* HfC₂N₄ [Pbcn, #60]: r2SCAN+rVV10 volume of the conventional unit cell (Z = 4) 421.4 Å³, volume per atom 15.05 Å³
* Ga₄AlNSb₄ [R3m, #160]: PET-OMAD-S (machine-learned potential) volume of the conventional unit cell (hexagonal axes, 30 atoms) 736.3 Å³
* MgBaSeTe [R3m, #160]: r²SCAN volume of the conventional unit cell (hexagonal axes, Z = 3) 376.0 Å³
* chalcopyrite SnCdAs₂: LDA volume of the conventional unit cell (Z = 4) 434.4 Å³
* intermetallic Pt₃Zn₇ [Amm2, #38]: r²SCAN volume of the conventional unit cell 285.3 Å³, number of atoms in the cell 20, volume per atom 14.26 Å³
* CH₃SiNO [Pnma, #62]: r2SCAN+D3(BJ) volume of the conventional unit cell 340.3 Å³, number of formula units Z 4
* Hf₂SiN [P6₃/mmc, #194]: LDA volume of the conventional unit cell 113.7 Å³, number of atoms in the cell 8
* gallium aluminum phosphide Ga₇AlP₈ [P3m1, #156]: PET-OMAD-S (machine-learned potential) volume of the conventional unit cell 322.5 Å³, number of formula units Z 1
* Fe13Rh3 [P4/mmm]: r²SCAN volume of the conventional unit cell 197.9 Å³, number of atoms in the cell 16
* Rb₂CuV₂O₁₂P₂ [P2₁/c, #14]: r2SCAN+U volume of the conventional unit cell 540.4 Å³, number of atoms in the cell 38, volume per atom 14.22 Å³
* intermetallic Li₄PtSn₃ [R3̄m, #166]: r²SCAN volume of the conventional unit cell (hexagonal axes, 48 atoms) 860.2 Å³
* intermetallic HfWIn₄ [F4̄3m, #216]: HSE volume of the conventional unit cell 500.0 Å³, number of atoms in the cell 24
* HgLi₂SiTe₄ [I4̄2m, #121]: r²SCAN volume of the conventional unit cell 489.5 Å³, number of atoms in the cell 16
* intermetallic BaCd₂ [Imma, #74]: rev-vdW-DF2 volume of the conventional unit cell (Z = 4) 374.8 Å³
* Pd₂Pt₂GeSi₃ [Pm, #6]: r²SCAN volume of the conventional unit cell (8 atoms) 122.3 Å³
* Bi2Si3O9 [P63/m]: r²SCAN volume of the conventional unit cell 385.2 Å³, number of formula units Z 2